Simulation summary

[SevenNet-l3i5 (machine-learned potential)] intermetallic VZnCd₂Al₃ (#12): cell volume V (14 atoms) = 253.8 Å³, volume per atom = 18.13 Å³
[r2SCAN] LaBC2N2 (R-3m): cell volume V (hexagonal axes) = 317.3 Å³, number of atoms in the cell = 18
[EAM (force field)] intermetallic Fe₃Ni (#65): cell volume V = 93.28 Å³, number of formula units Z = 2
[PBEsol] Ga₄PAs₃ (#156): cell volume V (8 atoms) = 176.1 Å³
[r2SCAN] L21 MnCo₂As: cell volume V = 188.8 Å³, number of atoms in the cell = 16, volume per atom = 11.80 Å³
[PET-OMat-S+D3(BJ) (machine-learned potential)] Ga₄Al₂In₂TeSe₃S₄ (#8): cell volume V (32 atoms) = 789.8 Å³, volume per atom = 24.68 Å³
[PBEsol] intermetallic CsKLiBi (#160) (remark: doubtful: two programs disagree under PBEsol): cell volume V (hexagonal axes) = 506.8 Å³, number of formula units Z = 3
[LAK] Sb₃O₄Br (#123): cell volume V = 139.2 Å³, number of formula units Z = 1
[PBE] calcium zinc nitride Ca₂ZnN₂ (#139): cell volume V (Z = 2) = 162.7 Å³, volume per atom = 16.27 Å³
[PBE+D3(BJ)] 3C-AlN: cell volume V = 84.16 Å³, number of atoms in the cell = 8
[PBE] intermetallic BaSrAl₇Ga (#8): cell volume V (20 atoms) = 457.5 Å³, volume per atom = 22.88 Å³
[r2SCAN] LaSiGe (P6/mmm): cell volume V = 138.1 Å³, number of atoms in the cell = 6